Computed values

## Sc3RhZn (space group Cmcm)
r2SCAN meta-GGA results
energy above hull: 63 meV/atom
cohesive energy: 4.34 eV/atom
states at Fermi level: 0.70 per eV per atom
unenhanced Sommerfeld coefficient: 8.30 mJ/(mol K²)
density: 5.29 g/cm³

## MgHf2N3 (space group P-3m1), at: M
r2SCAN, harmonic, at constant volume results
harmonic heat capacity at 298 K by r2SCAN: 115.8 J/(mol K)

## CaLa2Bi2 (space group P4/mbm)
r2SCAN, harmonic, at constant volume results
harmonic heat capacity at 298 K by r2SCAN: 122.0 J/(mol K)

## SrAg2S2 (space group P-3m1)
DFT (PBEsol) results
lowest optical phonon at the zone centre (negative if imaginary): 63.84 cm⁻¹
mean linear thermal expansion coefficient at 300 K: 19.55 10⁻⁶/K
thermal expansion coefficient across the c axis at 300 K: 19.63 10⁻⁶/K
thermal expansion coefficient along the c axis at 300 K: 19.39 10⁻⁶/K
mean Grüneisen parameter at 300 K: 2.084
heat capacity at constant pressure at 300 K: 123.35 J/(mol K)

## alpha-zirconium tungstate (ZrW2O8)
r2SCAN meta-GGA results
isochoric heat capacity (50 K): 51 J/(mol K)
isochoric heat capacity (100 K): 106 J/(mol K)
isochoric heat capacity (200 K): 172 J/(mol K)
isochoric heat capacity (298 K): 205 J/(mol K)
isochoric heat capacity (600 K): 249 J/(mol K)
isochoric heat capacity (1000 K): 264 J/(mol K)
measured: heat capacity 207.01 J/(mol K) (α, 298.15 K)

## Ag2AlSnS4 (space group I-4)
r2SCAN meta-GGA results
energy above hull: 99 meV/atom
cohesive energy: 3.59 eV/atom
states at Fermi level: 0.16 per eV per atom
unenhanced Sommerfeld coefficient: 2.96 mJ/(mol K²)
density: 4.27 g/cm³
formation energy with spin-orbit coupling: -0.538 eV/atom

## amorphous Ta84W16 oxide
r2SCAN+rVV10 results
remark: a learned potential made the glass
vibrational entropy at 300 K: 2.50 k_B per atom
zero-point energy: 72.0 meV/atom

## Ag2Au2Ga3 (space group C2/m)
r2SCAN meta-GGA results
energy above hull: 83 meV/atom
cohesive energy: 3.09 eV/atom
states at Fermi level: 0.24 per eV per atom
unenhanced Sommerfeld coefficient: 3.99 mJ/(mol K²)
density: 10.62 g/cm³
formation energy with spin-orbit coupling: -0.092 eV/atom

## SrPt5Ga2 (space group Immm)
r2SCAN meta-GGA results
energy above hull: 22 meV/atom
cohesive energy: 5.23 eV/atom
states at Fermi level: 0.31 per eV per atom
unenhanced Sommerfeld coefficient: 5.84 mJ/(mol K²)
density: 14.06 g/cm³
formation energy with spin-orbit coupling: -0.708 eV/atom

## LiRuIn2 (space group Fm-3m)
r2SCAN+rVV10, harmonic, at constant volume results
harmonic heat capacity at 298 K by r2SCAN: 92.4 J/(mol K)

## Hf3FeCo2 (space group P-3m1)
PBEsol+DMFT results
electronic heat capacity coefficient γ: 26.604 mJ/(mol K²)

## Ca2Cd15Al2Si6O32 (space group P-1)
r2SCAN, harmonic results
ratio of the lowest phonon gap's upper edge to its lower (1 if there is no gap) by r2SCAN: 1.03
zero-point energy by r2SCAN: 68.6 meV per atom
vibrational entropy at 298 K by r2SCAN: 1237 J/(mol K)

## WCr2 (space group Fmmm)
PBEsol+DMFT results
electronic heat capacity coefficient γ: 5.319 mJ/(mol K²)

## Cr3Ta8O24 (space group Pmm2)
r2SCAN+U results
energy above hull: 51 meV/atom
states at Fermi level: 0.04 per eV per atom
unenhanced Sommerfeld coefficient: 3.1 mJ/(mol K²)
density: 8.13 g/cm³
formation energy with spin-orbit coupling: -2.964 eV/atom

## BaAg2As2 (space group I4/mmm)
r2SCAN meta-GGA results
energy above hull: 17 meV/atom
cohesive energy: 3.28 eV/atom
states at Fermi level: 0.31 per eV per atom
unenhanced Sommerfeld coefficient: 3.65 mJ/(mol K²)
density: 7.09 g/cm³

## LiLaPdGe2 (space group I-4m2)
r2SCAN meta-GGA results
energy above hull: 0.0 meV/atom
cohesive energy: 4.30 eV/atom
states at Fermi level: 0.40 per eV per atom
unenhanced Sommerfeld coefficient: 4.75 mJ/(mol K²)
density: 6.82 g/cm³